* LuNiSi2 [Cmcm]: PBE volume of the unit cell 251.5 Å³, number of formula units Z 4
* Ca2MgCoRh [C2/c]: HISS (remark: doubtful) volume of the unit cell 453.4 Å³, number of atoms in the cell 20
* Sr4Ru7Sb8 [C2/m]: r²SCAN volume of the unit cell 1791 Å³, number of atoms in the cell 76
* CuAu-ordered Ga0.5Al0.5As [P-4m2]: PET-OMat-S (machine-learned potential) volume of the unit cell (4 atoms) 94.70 Å³
* CaPb2F6 [Immm]: SevenNet-0 (machine-learned potential) volume of the unit cell 297.2 Å³, number of atoms in the cell 18, volume per atom 16.51 Å³
* BaLa2Ga2As4 [C2/c]: r²SCAN volume of the unit cell 995.8 Å³, number of atoms in the cell 36
* BaSrCu2S3 [C2]: r²SCAN volume of the unit cell (Z = 4) 634.5 Å³, volume per atom 22.66 Å³
* ordered Ga1.5Al0.5NSb [Pmm2]: PBEsol volume of the unit cell 147.8 Å³, number of atoms in the cell 8
* TaTiC2 [P4/mmm]: PET-OMat-S (machine-learned potential) volume of the unit cell (4 atoms) 42.99 Å³, volume per atom 10.75 Å³
* MnRhNiIn [Pmmm]: LDA volume of the unit cell (4 atoms) 54.90 Å³
* Pt4Ge8P [Pm-3m]: r²SCAN volume of the unit cell (13 atoms) 232.4 Å³
* Ba2YScTe5 [Cmc2_1]: r2SCAN+rVV10 volume of the unit cell (36 atoms) 1282 Å³, volume per atom 35.62 Å³
* LaZn2In2 [I4/mmm]: r²SCAN volume of the unit cell (Z = 2) 225.5 Å³
* YCoH6 [R-3m]: r²SCAN volume of the unit cell (hexagonal axes, Z = 3) 176.4 Å³, volume per atom 7.350 Å³
* Nd3Ru4Ge13 [Pm-3n]: r²SCAN volume of the unit cell (Z = 2) 752.0 Å³
* PbSi5C3Ge3 [P3m1]: GFN1-xTB (tight binding) volume of the unit cell 212.8 Å³, number of atoms in the cell 12